Simulation summary

| Crystal | Space group | Case | Functional | Calculated band gap E_g [eV] |
|---|---|---|---|---|
| orthorhombic GaRu2ErC | Cmcm | - | HSE12s | 0.00 |
| rhombohedral SnPb4Se5 | R-3m | under an applied pressure of 3 GPa | DFT-PBEsol | 0.00 |